{"formula": "Ba2CrNpO6", "sg": "Fm-3m", "xc": "r²SCAN+U", "density [g cm⁻³]": 7.67}
{"formula": "β-HgB4O7", "case": "300 K", "xc": "r²SCAN", "lattice thermal conductivity κL in the a direction [W/m·K]": 4.4, "κL,b [W/m·K]": 8.9, "lattice thermal conductivity along [001] [W/m·K]": 8.1}
{"formula": "CaSnO3", "sg": "R-3", "case": "La on Ca's site, in the growth that favours it most", "xc": "r²SCAN with HSE06 band edges", "ΔEf(q = +1) with the Fermi energy at the VBM [eV]": -2.59, "ΔEf(q = 0) with the Fermi energy at the VBM [eV]": 2.16}
{"formula": "C18H12MnNO7", "sg": "P-1", "xc": "r²SCAN+rVV10", "hull distance [meV atom⁻¹]": 301, "cohesive energy Ec [eV per atom]": 5.31, "density [g cm⁻³]": 1.63}
{"formula": "MgAgAs-type LuNiSb", "xc": "r²SCAN", "dominant Raman mode frequency [1/cm]": 189, "% of total integrated Raman intensity in the dominant peak": 88, "Raman efficiency dS/dΩ of the most intense line [×10⁻⁹ per cm per sr]": 11000, "Raman efficiency summed over all modes [×10⁻⁹ per cm per sr]": 12000, "average electronic contribution to the dielectric constant": 16.76}
{"formula": "Na2Tl3PuO6", "sg": "C2/m, monoclinic", "xc": "r²SCAN shifted to the HSE06 gap", "n∞": 2.49, "ε_inf": 6.19, "index of refraction at 589 nm": 2.76, "Δn(λ → ∞)": 0.031, "optical anisotropy Δn (589 nm)": 0.081, "photon energy at which the direct absorption coefficient reaches 1 μm⁻¹ [eV]": 2.45}
{"formula": "Ta2Pd", "sg": "I4/mmm, tetragonal", "xc": "HSE", "remark": "without LO-TO splitting", "highest optical phonon frequency at Γ [1/cm]": 172}
{"formula": "BaLaCuSe3", "sg": "Cmcm", "xc": "r²SCAN + spin-orbit coupling", "thermoelectric power of the undoped crystal parallel to the a axis at 900 K [μV K⁻¹]": -504, "intrinsic Seebeck coefficient along the b axis at 900 K [μV K⁻¹]": -427, "thermoelectric power of the undoped crystal parallel to the c axis at 900 K [μV K⁻¹]": -445}
{"formula": "AgBiAuTe3", "sg": "P2_1/m, monoclinic", "xc": "r²SCAN+rVV10", "E_form [eV per atom]": -0.09}
{"formula": "CaAg3", "sg": "R-3m", "xc": "r²SCAN", "mean atoms-in-molecules (AIM) charge on Ca [e]": 1.40, "mean atoms-in-molecules (AIM) charge on Ag [e]": -0.47}
{"formula": "P42/mnm MoO2(101) on Fm-3m Pd(111)", "xc": "r²SCAN+rVV10", "interface separation energy [J/m2]": 2.73, "shortest interatomic distance across the interface [angstrom]": 2.16}
{"formula": "K2Ce2MgSe6", "sg": "C2/m, monoclinic", "xc": "r²SCAN+rVV10", "hull distance [meV atom⁻¹]": 70, "cohesive energy Ec [eV per atom]": 4.28, "density [g cm⁻³]": 4.20}